DFT results

crystal, space group, case, theory, remark, result
HoAgSeS, P3m1, start: r²SCAN, G₀W₀@r2SCAN, 4f levels left out, minimum direct gap from r²SCAN-based G₀W₀ 3.14 eV; G₀W₀/r²SCAN gap difference E_g(direct) − E_g(fundamental) 0.00 eV
orthorhombic Y₂Te₃, Immm, start: r²SCAN, G₀W₀@r2SCAN, -, minimum direct gap from r²SCAN-based G₀W₀ 2.10 eV; G₀W₀/r²SCAN gap difference E_g(direct) − E_g(fundamental) 0.77 eV
monoclinic CaCu₂TiO₄, P2/c, start: r²SCAN, G₀W₀@r2SCAN, -, minimum direct gap from r²SCAN-based G₀W₀ 2.61 eV